DFT-PBEsol run on orthorhombic Sr₃Fe₂B₄C₄AsP (Aea2, No. 41) (remark: the magnetic order is undecided) finished: net magnetic moment = 0.00 μB/formula unit
DFT-r2SCAN run on cubic Pb₂ZnTeO₆ (Fm3̄m, No. 225) finished: magnetic moment = 0.00 μB/formula unit
DFT-PBEsol run on RbCrI3 (C2/m) (remark: another spin order may be lower) finished: magnetic moment = 4.0 μB/formula unit
r²SCAN+U+rVV10 run on Ni2SbAsO6 (P-1) finished: net moment = 0.00 μB/formula unit
r²SCANh run on monoclinic sodium antimonite (NaSbO₂) (C2/c, No. 15) finished: magnetic moment = 0.00 μB/formula unit
DFT (LDA) run on trigonal YThBeAl₂Si₃ (P3m1, No. 156) finished: magnetic moment = 0.00 μB/formula unit
r²SCAN+rVV10 run on monoclinic AsSeI (C2/m, No. 12) finished: net moment = 0.00 μB/formula unit
DFT-r2SCAN run on Mn2Hf2CSi2 (I4/mmm) (remark: another spin order may be lower) finished: net moment = 2.69 μB per formula unit